Simulation summary

We ran DFT (r2SCAN) on HoRh (space group Pm-3m, No. 221) and found that its ħω_p is 4.7 eV, its root-mean-square Fermi velocity is 0.61 ×10⁶ m/s, its Allen–Dynes logarithmically averaged phonon energy is 9.4 meV, its Allen–Dynes root-mean-square phonon frequency ω2 is 12 meV, its λ⟨ω²⟩ is 16 meV² and its median phonon energy weighted by α²F(ω)/ω is 10 meV.